According to r2SCAN+rVV10, RaSnF₄ (P4/nmm) has an ab-plane hole mass of 1.6 mₑ.
At the DFT (r2SCAN) level, Au₃O₂(CO₃)₂ (P2₁/c) shows a b-axis hole effective mass of 3.3 mₑ, a valence-band hole effective mass at an angle of 27° to the reciprocal axis a* of 3.7 mₑ and a hole eff. mass (4° from [10−1]) of 14 mₑ.
According to r2SCAN+rVV10, Na₃CuBr₄ (I-42m) has an ab-plane hole mass of 38 mₑ.
At the DFT (r2SCAN) level, AgCuHgF6 (P42nm) shows an ab-plane hole mass of 8.4 mₑ and a hole effective mass along [001] of 12 mₑ.
At the DFT (r2SCAN) level, YbSc3(BO3)4 (P-1) shows a hole eff. mass (14° from [011]) of 2.5 mₑ, a hole eff. mass (20° from [110]) of 3.8 mₑ and a hole eff. mass (11° from [1−11]) of 7.7 mₑ.
According to r2SCAN+rVV10, Cs2TiI4Cl2 (C2/m) has a b-axis hole effective mass of 0.57 mₑ, a m* of holes at 8° from the a-axis of 7.5 mₑ and a hole effective mass mh* at 8° from the (001) normal of 16 mₑ.
According to r2SCAN+rVV10, C₃₀H₃₀N₂O₁₆Tm₂ (P-1) has a hole eff. mass (9° from [01−1]) of 6.5 mₑ, a hole eff. mass (13° from [110]) of 12 mₑ and a hole eff. mass (16° from [1−1−1]) of 35 mₑ.
At the DFT (r2SCAN) level, triclinic CaSi₂O₅ shows a hole effective mass at 33° from the b axis of 2.1 mₑ, a valence-band hole effective mass at an angle of 34° to the reciprocal axis a* of 4.3 mₑ and a hole effective mass mh* at 4° from the (001) normal of 28 mₑ.
According to r2SCAN+rVV10, C₁₃H₁₅BrO₃ (P2₁) has a b-axis hole effective mass of 4.0 mₑ and a m*h (∥ [101]) of 14 mₑ.
According to r2SCAN+rVV10, C₁₁H₁₀O₃N₂S (Cm) has a valence-band hole effective mass at an angle of 14° to the reciprocal axis a* of 3.9 mₑ, a b-axis hole effective mass of 8.3 mₑ and a hole band mass in a direction inclined at 14° to [001] of 20 mₑ.
At the r2SCAN+rVV10 level, C₁₂H₆O₂S₂ (P2₁/c) shows a b-axis hole effective mass of 1.4 mₑ and a m* of holes at 3° from the a-axis of 2.9 mₑ.
According to r2SCAN+rVV10, C8H5NiS3Se2 (P21) has a m*h (∥ [101]) of 3.1 mₑ, a b-axis hole effective mass of 8.3 mₑ and a m* of holes at 21° from the a-axis of 24 mₑ.
According to r2SCAN+rVV10, Cs2ZrBi2 (Ibam) has a hole effective mass along [001] of 0.14 mₑ, a b-axis hole effective mass of 0.98 mₑ and a m*h,a of 2.8 mₑ.
At the r2SCAN+rVV10 level, Sn₄SiTe₆ (Cc) shows a m*h,a of 0.13 mₑ, an effective hole mass along the ab-plane normal of 1.1 mₑ and a b-axis hole effective mass of 1.3 mₑ.
According to r2SCAN+U, PbMnPuO₅ (C2/c) has a hole eff. mass (11° from [10−1]) of 2.8 mₑ, a b-axis hole effective mass of 3.2 mₑ and a hole eff. mass (4° from [101]) of 8.2 mₑ.
At the r2SCAN+rVV10 level, C7H4IN (P21/c) shows a b-axis hole effective mass of 1.8 mₑ and a m* of holes at 10° from the a-axis of 9.6 mₑ.